{"formula": "Cu2FeSnSe4(001) surface", "sg": "I-42m", "case": "terminated by half a layer of Cu, with 2 Se beneath, from the bulk band edges", "xc": "HSE06", "surface ionization potential (IP) [eV]": 5.4}
{"formula": "CaMgSe2", "sg": "R3m", "xc": "PBEsol", "ΔEf [eV per atom]": -1.6}
{"formula": "Fe3Ge", "sg": "Pm-3n", "xc": "r²SCAN", "ε′(633 nm)": -4.1, "imaginary permittivity ε″ at 633 nm": 30}
{"formula": "NbP", "sg": "I4_1md", "xc": "r²SCAN", "ΔEf [eV per atom]": -1.1}
{"formula": "CuAl3P2Se2", "sg": "P-4m2", "case": "Cu monovacancy", "xc": "DD-RSH-CAM", "(1-/0) CTL above the VBM [eV]": 0.18, "(1-/0) CTL below the CBM [eV]": 2.22}
{"formula": "Pd12Pt3In", "sg": "P4/mmm", "xc": "r²SCAN", "worst-axis ρ0λ [×10⁻¹⁶ Ω m²]": 14.4, "current spin polarization [%]": 19}
{"formula": "SrGa4Se7", "sg": "Pmn2_1", "xc": "r2SCAN+rVV10 shifted to the HSE06 gap", "long-wavelength refractive index": 2.53, "ε∞": 6.39, "n at 589 nm": 2.71, "Δn (long-wavelength limit)": 0.104, "birefringence (λ = 589 nm)": 0.130, "Abbe value": 10}
{"formula": "HfRhAu2", "sg": "P4/nmm", "xc": "r²SCAN", "remark": "metallic, and in good metals electrons carry most of the heat", "K/G": 3.03, "longitudinal speed of sound [km/s]": 3.95, "transverse elastic wave velocity vt [km/s]": 1.89, "average elastic wave velocity vm [km/s]": 2.12, "TD [K]": 246, "κph,min [W m-1 K-1]": 0.65}
{"formula": "IrPt2Au", "sg": "R-3m", "xc": "r²SCAN", "electron occupation of the 5d subshell per iridium atom": 7.8, "centroid of the occupied Ir 5d PDOS (EF = 0) [eV]": -3.51, "electron occupation of the 5d subshell per platinum atom": 8.9, "centroid of the occupied Pt 5d PDOS (EF = 0) [eV]": -3.50, "electron occupation of the 5d subshell per gold atom": 9.7, "centroid of the occupied Au 5d PDOS (EF = 0) [eV]": -4.39}
{"formula": "Ru3Rh2Pt", "sg": "C2/m", "xc": "r²SCAN", "worst-axis ρ0λ [×10⁻¹⁶ Ω m²]": 6.78}
{"formula": "YbCuBi", "sg": "P63/mmc", "xc": "r²SCAN", "interband imaginary permittivity ε″ at 3 eV": 13, "interband imaginary permittivity ε″ at 5 eV": 7.9}
{"formula": "MnCoAl2(001) surface", "sg": "P4/mmm", "case": "Mn-terminated, with Al beneath and, on the other side, Al-terminated, with Co beneath", "xc": "r²SCAN", "averaged surface energy E_surf [J/m2]": 1.87, "average isotropic surface stress (positive = tensile) [N/m]": -0.9}